{"formula": "C6H4Cl4GaNSTe", "sg": "P-1", "xc": "r²SCAN+rVV10", "quadrupole coupling size (S) [MHz]": 16.3, "highest NQR line (S) [MHz]": 8.17}